When Ge on the Si site in BaRh$_2$Si$_9$ (C2/c) (4e site at (0, 0.75, 0.25), most favorable growth conditions for the defect) is calculated with r²SCAN with HSE06 band edges, the defect formation energy ΔH$_D$,q (q = 0, E$_F$ = E$_V$) is 0.31 eV.